First-principles data

Within r2SCAN, orthorhombic Mg8Pd2Sn3 in #65 is found to have a Fermi-level density of states g(EF) in the presence of SOC of 0.29 per eV per atom.